When Ni2CoPb (F-43m) is calculated with r²SCAN (remark: doubtful), the E_form is 0.31 eV per atom.